Calculated properties

crystal	symmetry	method	result
YF3	P-3c1, no. 165	r²SCAN	unit cell volume (24 atoms) 275.5 Å³
CuHgSCl	Pmma, no. 51	r²SCAN+rVV10	volume of the conventional unit cell 353.6 Å³; number of atoms in the cell 16
yavapaiite-type BaGe(PO4)2	C2/m	r²SCAN+rVV10	cell volume V 307.2 Å³; number of formula units Z 2; volume per atom 12.80 Å³
PbBiCrO4	P42/m	r²SCAN	volume of the unit cell 439.6 Å³; number of atoms in the cell 28
Nb3Fe3Ga2C2	P-4m2	MACE-MPA-0 (machine-learned potential)	volume of the unit cell (10 atoms) 133.3 Å³
Ti2AlO5	Cmcm, no. 63	r²SCAN	volume of the conventional unit cell 344.8 Å³; number of atoms in the cell 32; volume per atom 10.78 Å³
SrInN	P4/nmm	PET-MAD-S 1.6 (machine-learned potential)	unit cell volume 125.3 Å³; number of formula units Z 2; volume per atom 20.89 Å³
Hf2PtCu	P21/m, no. 11	r²SCAN	conventional cell volume 142.7 Å³; number of atoms in the cell 8
C12H12Cl4AgN2	P-1, no. 2	r²SCAN+D3(BJ)	unit cell volume 355.2 Å³; number of atoms in the cell 31
Ti2PdPtZn2In2	P-4m2	HISS	cell volume 130.4 Å³; number of atoms in the cell 8
YFe2Ge2	I4/mmm, no. 139	revTPSS	conventional cell volume 157.1 Å³; number of atoms in the cell 10
RbNaF2	R-3m, no. 166	GGA-PBE	conventional cell volume (hexagonal axes) 214.8 Å³; number of atoms in the cell 12
CsNa2SbS4	I-42m, no. 121	r²SCAN+rVV10	unit-cell volume 468.5 Å³; number of formula units Z 2
Sc2VTe4	Cm, no. 8	r²SCAN+rVV10	cell volume 383.9 Å³; number of atoms in the cell 14; volume per atom 27.42 Å³
cristobalite-like BPO4	-	r²SCAN+rVV10	conventional cell volume 123.4 Å³; number of atoms in the cell 12
BaZn2Sb2	P-3m1, no. 164	r²SCAN	cell volume V (Z = 1) 145.4 Å³
Pt7I2Br12	Cmce	r²SCAN	unit cell volume 2702 Å³; number of formula units Z 4
InCuOTe	Pmm2, no. 25	GGA-PBEsol	cell volume 81.55 Å³; number of formula units Z 1; volume per atom 20.39 Å³
Ho2CN2O2	P-3m1, no. 164	SevenNet-0 (machine-learned potential)	unit cell volume (7 atoms) 97.71 Å³
NiSc4N3	P4mm, no. 99	r²SCAN	unit-cell volume (16 atoms) 200.3 Å³; volume per atom 12.52 Å³
PdNiSi2	P4mm, no. 99	PET-OMat-S (machine-learned potential)	unit cell volume 52.10 Å³; number of formula units Z 1; volume per atom 13.02 Å³
Pd5Zn	Cmmm, no. 65	GGA-PBEsol	unit cell volume (12 atoms) 171.6 Å³
CsBiTa2O7	Pmc21	r²SCAN	unit cell volume (Z = 2) 344.3 Å³; volume per atom 15.65 Å³
CoNi2CuPt	C2, no. 5	GGA-PBEsol	unit-cell volume 232.2 Å³; number of formula units Z 4